r2SCAN-L gives 1T-PdSe2 (space group P-3m1) (started as octahedral (1T)) (remark: doubtful: it includes the strain energy of another functional's geometry) a total-energy difference E − E_Pnnm of -33.47 meV per atom.